- Pt5Te4 (P21/c): r2SCAN, from the optical spectrum free-carrier plasma frequency ω_p 3.35 eV
- Ho3MgBi5 (P63/mcm): r2SCAN, from the optical spectrum free-carrier plasma frequency ω_p 2.81 eV
- Ir6RuV (Pm-3m, No. 221), wavelength: 633, thickness: 10: r2SCAN, from the optical spectrum free-carrier plasma frequency ω_p 5.25 eV
- Co2P-type FeMnP: r2SCAN, from the optical spectrum free-carrier plasma frequency ω_p 1.58 eV
- Mn6Si2B (P-62m, No. 189): r2SCAN, from the optical spectrum free-carrier plasma frequency ω_p 3.93 eV
- AlZn2CuPd2 (P4/mmm, No. 123): r2SCAN, from the optical spectrum free-carrier plasma frequency ω_p 7.71 eV
- Ni2FeB (Pnma, No. 62): r2SCAN, from the optical spectrum free-carrier plasma frequency ω_p 2.99 eV
- AlFe4Si3 (R3, No. 146): r2SCAN, from the optical spectrum free-carrier plasma frequency ω_p 2.52 eV
- hexagonal TiB2: r2SCAN, from the optical spectrum free-carrier plasma frequency ω_p 3.73 eV
- ordered ZnGa0.5Al1.5 (Cmcm, No. 63): r2SCAN, from the optical spectrum free-carrier plasma frequency ω_p 8.54 eV
- Nd3ON2 (P-3m1, No. 164): r2SCAN, from the optical spectrum free-carrier plasma frequency ω_p 4.36 eV